AgAuGa2Te4 (I-4) by r²SCAN+rVV10 -> vibrational entropy (50 K) 80.8 J/(mol K), vibrational entropy (100 K) 168.8 J/(mol K), vibrational entropy (200 K) 288.8 J/(mol K), vibrational entropy (298 K) 364.0 J/(mol K), vibrational entropy (600 K) 501.6 J/(mol K), vibrational entropy (1000 K) 602.4 J/(mol K)
PbPo (Fm-3m) by r²SCAN+rVV10 -> vibrational entropy (50 K) 34.6 J/(mol K), vibrational entropy (100 K) 65.0 J/(mol K), vibrational entropy (200 K) 98.4 J/(mol K), vibrational entropy (298 K) 118.0 J/(mol K), vibrational entropy (600 K) 152.8 J/(mol K), vibrational entropy (1000 K) 178.2 J/(mol K)
LiNi2Si (Fm-3m, cubic) by DFT (r2SCAN) -> energy above hull 0.0 meV/atom, cohesive energy 4.37 eV/atom, states at Fermi level 0.54 per eV per atom, unenhanced Sommerfeld coefficient 5.08 mJ/(mol K²), density 6.13 g/cm³
B2 LaHg by DFT (r2SCAN) -> vibrational entropy (50 K) 33.0 J/(mol K), vibrational entropy (100 K) 62.4 J/(mol K), vibrational entropy (200 K) 95.6 J/(mol K), vibrational entropy (298 K) 115.2 J/(mol K), vibrational entropy (600 K) 149.8 J/(mol K), vibrational entropy (1000 K) 175.4 J/(mol K)
Mg2Ga2Se5 (P-3m1, trigonal) by r²SCAN+rVV10 -> isochoric heat capacity (50 K) 68.4 J/(mol K), isochoric heat capacity (100 K) 140.4 J/(mol K), isochoric heat capacity (200 K) 195.3 J/(mol K), isochoric heat capacity (298 K) 210.6 J/(mol K), isochoric heat capacity (600 K) 220.5 J/(mol K), isochoric heat capacity (1000 K) 223.2 J/(mol K)
NaCl-type KH by DFT (r2SCAN) -> vibrational entropy (50 K) 6.8 J/(mol K), vibrational entropy (100 K) 19.0 J/(mol K), vibrational entropy (200 K) 36.6 J/(mol K), vibrational entropy (298 K) 50.2 J/(mol K), vibrational entropy (600 K) 79.6 J/(mol K), vibrational entropy (1000 K) 103.8 J/(mol K)
NaAg2SbBr8 (P2/m, monoclinic) by r²SCAN+rVV10 -> energy above hull 52 meV/atom, cohesive energy 2.48 eV/atom, states at Fermi level 0.51 per eV per atom, unenhanced Sommerfeld coefficient 14.5 mJ/(mol K²), density 4.78 g/cm³, formation energy with spin-orbit coupling -0.630 eV/atom
Na3ScPa2Te6 (C2/m, monoclinic) by r²SCAN+rVV10 -> energy above hull 28 meV/atom, cohesive energy 4.19 eV/atom, states at Fermi level 0.55 per eV per atom, unenhanced Sommerfeld coefficient 15.5 mJ/(mol K²), density 6.10 g/cm³, formation energy with spin-orbit coupling -1.156 eV/atom
La2MgN (Imma, orthorhombic) by r²SCAN+rVV10 -> energy above hull 115 meV/atom, cohesive energy 4.53 eV/atom, states at Fermi level 0.84 per eV per atom, unenhanced Sommerfeld coefficient 7.88 mJ/(mol K²), density 4.75 g/cm³
orthorhombic NiSi (Pnma, orthorhombic) by r²SCAN, harmonic, at constant volume -> harmonic heat capacity at 298 K by r2SCAN 43.2 J/(mol K) [measured: heat capacity = 10.9 cal/(mol K) (293 K)]
CaIrAl4 (Pmma, orthorhombic) by DFT (r2SCAN) -> energy above hull 39 meV/atom, cohesive energy 4.58 eV/atom, states at Fermi level 0.24 per eV per atom, unenhanced Sommerfeld coefficient 3.42 mJ/(mol K²), density 5.06 g/cm³, formation energy with spin-orbit coupling -0.646 eV/atom
La4Sb3 (I-43d, cubic) by ab initio molecular dynamics (r²SCAN+rVV10, at a learned potential's melting point) -> heat of fusion by ab initio dynamics 207.9 kJ/mol, change of volume on melting 7.1 %, volume of the crystal at the calculated melting point, by ab initio dynamics 35.94 Å³ per atom, density of the melt at the calculated melting point, by ab initio dynamics 5.67 g/cm³, mean diffusion coefficient of the melt's atoms at the calculated melting point, by ab initio dynamics 1.9 10⁻⁵ cm²/s, density of states at the Fermi level of the melt at the calculated melting point, by ab initio dynamics 0.89 per eV and atom